Sr₂YPt₄Ga₃ (P4̄m2) / DFT-r2SCAN / imaginary part of the dielectric constant due to interband transitions at 0.5 eV: 56 / imaginary part of the dielectric constant due to interband transitions at 0.75 eV: 47 / imaginary part of the dielectric constant due to interband transitions at 1 eV: 29 / imaginary part of the dielectric constant due to interband transitions at 1.25 eV: 23 / imaginary part of the dielectric constant due to interband transitions at 1.5 eV: 21 / imaginary part of the dielectric constant due to interband transitions at 2 eV: 10
Pd₆Ge₂Sb (P6̄2m) / DFT-r2SCAN / imaginary part of the dielectric constant due to interband transitions at 0.5 eV: 59 / imaginary part of the dielectric constant due to interband transitions at 0.75 eV: 39 / imaginary part of the dielectric constant due to interband transitions at 1 eV: 43 / imaginary part of the dielectric constant due to interband transitions at 1.25 eV: 29 / imaginary part of the dielectric constant due to interband transitions at 1.5 eV: 23 / imaginary part of the dielectric constant due to interband transitions at 2 eV: 22
LaMg₃In₂ (C2/m) / DFT-r2SCAN / imaginary part of the dielectric constant due to interband transitions at 0.5 eV: 80 / imaginary part of the dielectric constant due to interband transitions at 0.75 eV: 50 / imaginary part of the dielectric constant due to interband transitions at 1 eV: 40 / imaginary part of the dielectric constant due to interband transitions at 1.25 eV: 36 / imaginary part of the dielectric constant due to interband transitions at 1.5 eV: 38 / imaginary part of the dielectric constant due to interband transitions at 2 eV: 28
MgCoNiGa (F4̄3m) / DFT-r2SCAN / imaginary part of the dielectric constant due to interband transitions at 0.5 eV: 29 / imaginary part of the dielectric constant due to interband transitions at 0.75 eV: 19 / imaginary part of the dielectric constant due to interband transitions at 1 eV: 22 / imaginary part of the dielectric constant due to interband transitions at 1.25 eV: 29 / imaginary part of the dielectric constant due to interband transitions at 1.5 eV: 29 / imaginary part of the dielectric constant due to interband transitions at 2 eV: 17
Hg₃Tl₆SeS₂ (C2/m) / r2SCAN+rVV10 / imaginary part of the dielectric constant due to interband transitions at 3 eV: 25 / imaginary part of the dielectric constant due to interband transitions at 5 eV: 3.9
Hf₂Al₃Ge₂ (C2/m) / DFT-r2SCAN / imaginary part of the dielectric constant due to interband transitions at 0.5 eV: 41 / imaginary part of the dielectric constant due to interband transitions at 0.75 eV: 39 / imaginary part of the dielectric constant due to interband transitions at 1 eV: 37 / imaginary part of the dielectric constant due to interband transitions at 1.25 eV: 28 / imaginary part of the dielectric constant due to interband transitions at 1.5 eV: 31 / imaginary part of the dielectric constant due to interband transitions at 2 eV: 28
Co₂GeP (P2₁/c) / DFT-r2SCAN / imaginary part of the dielectric constant due to interband transitions at 0.5 eV: 24 / imaginary part of the dielectric constant due to interband transitions at 0.75 eV: 17 / imaginary part of the dielectric constant due to interband transitions at 1 eV: 16 / imaginary part of the dielectric constant due to interband transitions at 1.25 eV: 24 / imaginary part of the dielectric constant due to interband transitions at 1.5 eV: 31 / imaginary part of the dielectric constant due to interband transitions at 2 eV: 21
LaCu5Al7 (Imm2) / DFT-r2SCAN / imaginary part of the dielectric constant due to interband transitions at 0.5 eV: 69 / imaginary part of the dielectric constant due to interband transitions at 0.75 eV: 43 / imaginary part of the dielectric constant due to interband transitions at 1 eV: 32 / imaginary part of the dielectric constant due to interband transitions at 1.25 eV: 30 / imaginary part of the dielectric constant due to interband transitions at 1.5 eV: 34 / imaginary part of the dielectric constant due to interband transitions at 2 eV: 32